Calculated properties

| crystal | space group | theory | net spin moment [μ_B/atom] |
|---|---|---|---|
| Zr3B4 | Immm | r²SCAN | 0.03 |